Simulation summary

Ge2SiS6 (space group C2/c, monoclinic)
functional: r2SCAN+rVV10
formation energy: -0.51 eV atom⁻¹

ZrC12 (space group Fm-3m, cubic)
functional: DFT-LDA
formation energy: 2.13 eV atom⁻¹